We ran GGA-PBEsol on Ba4Zn3Al intermetallic in Pmm2, No. 25 and found that its unit cell volume is 267.2 Å³ and its number of atoms in the cell is 8.
We ran r²SCAN on TlGaTeSe in Ima2, No. 46 and found that its unit cell volume (16 atoms) is 470.1 Å³.
When MgScTi intermetallic in P3m1, No. 156 is calculated with r²SCAN, the unit cell volume (3 atoms) is 63.85 Å³ and the volume per atom is 21.28 Å³.
When B2 MgAg is calculated with GGA-PBE, the unit cell volume is 37.02 Å³ and the number of atoms in the cell is 2.
When PoSe2 in C2/m is calculated with rVV10, the unit cell volume (12 atoms) is 363.9 Å³.
When Co5NiCu in R3m is calculated with GGA-PBEsol, the unit cell volume (hexagonal axes) is 221.4 Å³, the number of atoms in the cell is 21 and the volume per atom is 10.54 Å³.
When TlNbF8 in Amm2 is calculated with PET-MAD-S 1.6 (machine-learned potential), the unit cell volume (Z = 2) is 271.5 Å³ and the volume per atom is 13.58 Å³.
We ran r2SCAN+rVV10 on Hg3Cd8MoS12 (mercury cadmium molybdenum sulfide) in P1, No. 1 and found that its unit cell volume (24 atoms) is 596.6 Å³.
When Li2BiNbO6 (lithium bismuth niobium oxide) in R3, No. 146 is calculated with MACE-MPA-0 (machine-learned potential), the unit cell volume (hexagonal axes, 30 atoms) is 350.0 Å³.
When Be3Mn4Si3O12S in P-43n is calculated with revPBE, the unit cell volume (46 atoms) is 587.4 Å³ and the volume per atom is 12.77 Å³.
We ran GGA-PBE on CaBeF4 in I41/a and found that its unit cell volume (24 atoms) is 271.7 Å³.
We ran HSE on YGa in Cmcm and found that its unit cell volume (8 atoms) is 192.1 Å³.
When Ta2Nb2Mn intermetallic in Fmmm, No. 69 is calculated with GGA-PBEsol (remark: doubtful: it relaxed to a cell whose proportions differ from the given one's by over 8%), the unit cell volume is 320.7 Å³, the number of formula units Z is 4 and the volume per atom is 16.04 Å³.
When RbCoGaF6 in P-31c is calculated with MACE-MPA-0 (machine-learned potential), the unit cell volume (Z = 2) is 311.8 Å³.
We ran r²SCAN on RbTlWO4 (rubidium thallium tungsten oxide) in C2/c, No. 15 and found that its unit cell volume is 569.5 Å³ and its number of atoms in the cell is 28.
When TlCl2Br in Cm, No. 8 is calculated with PET-OMat-S+D3(BJ) (machine-learned potential), the unit cell volume is 481.9 Å³ and the number of formula units Z is 4.
When GaAl4P4Sb in R3m, No. 160 is calculated with GGA-PBEsol, the unit cell volume (hexagonal axes) is 658.7 Å³, the number of atoms in the cell is 30 and the volume per atom is 21.96 Å³.
When MgMoS4 (magnesium molybdenum sulfide) in P2/c, No. 13 is calculated with r²SCAN, the unit cell volume is 245.0 Å³ and the number of formula units Z is 2.
When BaCdSbF in P4/nmm, No. 129 is calculated with RPBE, the unit cell volume (Z = 2) is 225.2 Å³ and the volume per atom is 28.15 Å³.
We ran PET-OMat-S (machine-learned potential) on W2Cu intermetallic in P63/mmc, No. 194 and found that its unit cell volume (6 atoms) is 88.15 Å³.
When zincblende beryllium selenide in F-43m, No. 216 is calculated with DFT-LDA, the unit cell volume is 132.1 Å³ and the number of formula units Z is 4.
We ran r²SCAN on Ba2LaSc2AlO8 in Pmc21, No. 26 and found that its unit cell volume (Z = 2) is 399.8 Å³.
When Sr2MgCu intermetallic in P4mm, No. 99 is calculated with GGA-PBEsol, the unit cell volume (4 atoms) is 121.1 Å³.
We ran r²SCAN on Ru2B3 (ruthenium boride) in R-3m, No. 166 and found that its unit cell volume (hexagonal axes) is 140.5 Å³ and its number of atoms in the cell is 15.